BiSbS3 (Pnma) by r2SCAN shifted to the HSE06 gap + SOC -> calculated onset above band gap 0.14 eV, onset of direct absorption at 10 per μm 1.97 eV, direct absorption at 589 nm 14 per μm, efficiency of an ideal solar cell 0.5 μm thick by direct absorption 28.3 %
Ba4FeCuO6 (C2/m) by r2SCAN meta-GGA (remark: doubtful: two programs disagree under PBEsol) -> mean electron effective mass 4.63 m_e
NiF3, (11-20) surface slab, thickness ≈ 10 Å by DFT (PBEsol) -> net magnetic moment 0.3 μB/atom
pyrite-type PtBi2 (Pa-3), electrons by r2SCAN + SOC (remark: The undoped crystal's own electrons and holes change the coefficient by 10 μV/K or more up to 10²¹ per cm³ at 300 K, up to 10²¹ at 600 K and up to 10²¹ at 900 K, and the second set's often at heavier doping and lower temperature too. Those values, of which some even have their sign reversed, hang on the overlap, and on giving electrons and holes the same relaxation time. HSE06 gives these bands no gap) -> Seebeck coefficient at 300 K (doping 1e+18 per cm³) 9 μV/K, Seebeck coefficient at 300 K (doping 1e+19 per cm³) 8 μV/K, Seebeck coefficient at 300 K (doping 1e+20 per cm³) 6 μV/K, Seebeck coefficient at 300 K (doping 1e+21 per cm³) -16 μV/K
Dy3Rh3Ga8 (Immm) by r2SCAN meta-GGA -> electrons per atom (filled shells, Ga 4p) 2.2, band centre from the Fermi level (filled shells, Ga 4p) -3.32 eV
V3CoGaSe8 (R3m), substitutional phosphorus impurity at the selenium site (P_Se) (next to 1 Ga and 3 V), substitution level 1/16 by DFT (PBEsol) -> lattice constant a 7.006 Å, lattice constant c 17.16 Å, mean distance from the doped site to its 4 nearest neighbours 2.447 Å, change in volume per atom -0.780 %
MoWCoNi (P4/nmm), 1 + 1 superlattice by DFT (PBEsol) -> calculated band gap 0.0 eV
cubic ZrW2O8 (P213) by r2SCAN meta-GGA -> mean Bader basin volume (Zr) 10.2 Å³, mean Bader basin volume (W) 11.4 Å³, mean Bader basin volume (O) 18.1 Å³
Tm6UO12 (R-3), Zr on Tm's site by HSE06 hybrid DFT (remark: further charges may be stable; 4f levels left out) -> transition level above valence band (+1/0) 2.48 eV, transition level below conduction band (+1/0) 1.24 eV
CdHg3Te4 (I-42m), +6.75% shear strain between [001] and [110] by PET-OMat-S (machine-learned potential) -> energy relative to the unstrained cell 10.64 meV/atom, shear stress 1.330 GPa
Pd3CuO6 (R3), neutral hydrogen interstitial (H_i), 40-atom supercell, referenced to the pure elements by DFT-LDA (remark: doubtful: it includes the strain energy of another functional's geometry) -> formation energy -0.7 eV
TiVGeN (P-3m1) by r2SCAN meta-GGA -> mean Bader basin volume (Ti) 9.3 Å³, mean Bader basin volume (V) 9.2 Å³, mean Bader basin volume (Ge) 19.9 Å³, mean Bader basin volume (N) 10.7 Å³
YMg4Pd (Pmma) by phonons alone in r2SCAN, at 300 K -> mean free path of electrons at 300 K in r2SCAN, with any correction for spin-orbit coupling 7.8 nm, phonon-limited resistivity at 300 K 22.89 μΩ cm
YScZr2P4 (P2/m) by r2SCAN meta-GGA -> mean Bader basin volume (Y) 14.2 Å³, mean Bader basin volume (Sc) 10.9 Å³, mean Bader basin volume (Zr) 13.7 Å³, mean Bader basin volume (P) 26.0 Å³
TbRhSn (P-62m) by r2SCAN meta-GGA -> shear modulus 40.8 GPa, Young's modulus 110 GPa, Poisson ratio 0.34, density 10 g/cm³, hydrostatic bulk modulus 116 GPa, universal anisotropy index 0.84
HfAgGa (P-6m2) by DFT (PBEsol) -> formation energy -0.3 eV/atom
CaGaAlS4 (Cmcm) by r2SCAN meta-GGA -> electron density of states mass 0.50 m_e, effective density of conduction states at 300 K 9e+18 per cm³, distance to the next conduction band 0.86 eV, hole mass 1.4 m_e, hole density of states mass 2.8 m_e, effective density of valence states at 300 K 1.2e+20 per cm³
γ-Hf(H2PO4)(PO4)·2H2O by r2SCAN and r2SCAN+rVV10 (remark: signs depend on the cell's orientation) -> Pockels coefficient (r63) 0.21 pm/V, Pockels coefficient (r41) 0.00 pm/V
Mg14NbSb (P-6m2) by r2SCAN meta-GGA -> quadrupole coupling size (Sb) 27.7 MHz, highest NQR line (Sb) 8.30 MHz
Cs2Ca2AsSb (P4mm) by HSE06 hybrid DFT (remark: doubtful: it includes the strain energy of another functional's geometry) -> formation energy -0.9 eV/atom
ThMg2 (Fd-3m) by r2SCAN meta-GGA -> superconducting temperature at other mu star (0.10) 2.3 K, superconducting temperature at other mu star (0.16) 1.2 K
Ti7WN8(1 0 0) surface (Fm-3m), Ti3WN4-terminated, with Ti4N4 beneath by r2SCAN meta-GGA -> work function 2.9 eV
Fe5Co (P-3m1) by r2SCAN meta-GGA -> states at the Fermi level 0.64 per eV per atom
Er3Ni7B2 (P63/mmc) by r2SCAN meta-GGA -> electrons per atom (filled shells, Er 5d) 2.3, band centre from the Fermi level (filled shells, Er 5d) -2.85 eV, electrons per atom (filled shells, Ni 3d) 8.8, band centre from the Fermi level (filled shells, Ni 3d) -2.45 eV, electrons per atom (filled shells, B 2p) 2.7, band centre from the Fermi level (filled shells, B 2p) -4.51 eV